Computed values

Crystal & Symmetry & Method & Remark & Result \\
\hline
Ag2MgSiSe3S & Cm & r2SCAN & - & volume 24.2 Å³ per atom \\
Ba3MgU2O9 & P-3m1 & r2SCAN+U & has imaginary modes & most imaginary phonon frequency -94 cm-1; highest phonon frequency 773 cm-1; highest longitudinal phonon frequency at gamma 770 cm-1 \\